Simulation summary

monoclinic TlCl2Br [Cm, no. 8] / rVV10 / volume of the conventional unit cell (16 atoms): 480.9 Å³
half-Heusler HfPtGe [F-43m] / r2SCANh / volume of the conventional unit cell: 229.8 Å³ / number of atoms in the cell: 12 / volume per atom: 19.15 Å³
tetragonal BaEuCu2Se2F2 [P4mm, no. 99] / PBEsol / volume of the conventional unit cell: 145.9 Å³ / number of atoms in the cell: 8
cubic MgGa3 intermetallic [Pm-3m, no. 221] / PBEsol / volume of the conventional unit cell (4 atoms): 71.79 Å³ / volume per atom: 17.95 Å³
C15 HfZn2 [Fd-3m, no. 227] / vdW-DF-cx / volume of the conventional unit cell: 377.3 Å³ / number of formula units Z: 8
orthorhombic AlMo intermetallic [Cmmm, no. 65] / PBE / volume of the conventional unit cell: 190.7 Å³ / number of formula units Z: 6 / volume per atom: 15.89 Å³
Ba2Ge [Pnma] / r2SCAN / volume of the conventional unit cell (12 atoms): 468.5 Å³
orthorhombic InSbO4 (indium antimonate) [Cmmm, no. 65] / PBEsol / volume of the conventional unit cell (12 atoms): 149.0 Å³